Simulation summary

Formula  Symmetry  Case  Theory  Remark  Result
VNi3 contact to H-terminated diamond (110)  -  -  r2SCAN meta-GGA  -  interfacial energy γ 1.83 J m-2
LaIr3Pd2  P6/mmm  -  r2SCAN meta-GGA  -  NN Ir–Ir separation 2.65 angstrom; shortest Ir–Pd bond length 2.68 angstrom; shortest La–Pd bond length 3.06 angstrom
zinc thioaluminate (ZnAl2S4)  Fd-3m  Mg_{Al} center, in the growth that favours it most  r2SCAN with HSE06 band edges  further charges may be stable  defect formation energy ΔHD,q (q = 0, EF = EV) 1.52 eV; defect formation energy ΔHD,q (q = -1, EF = EV) 1.95 eV
C14H4Cl2N2O6  P21/c  -  r2SCAN+rVV10  -  b-axis hole effective mass 3.5 mₑ; mh* at 8° from [10−1] 20 mₑ
Cu2NiO4  C2/c  -  r2SCAN+U  -  elastic constant C46 -14.2 GPa
YPt7Bi2P2  I4/mmm  -  r2SCAN meta-GGA  -  real part of the dielectric function at 633 nm -2.1; imaginary part of the dielectric function at 633 nm 26
Fe3Rh  Fm-3m  -  r2SCAN meta-GGA  -  formation energy -0.14 eV/atom
P6/mmm BaAg5(10-10) on P-3m1 BaMg2P2(10-11)  -  -  r2SCAN+rVV10  -  shortest distance across the interface 2.52 angstrom; interface dipole (ID) 1.17 eV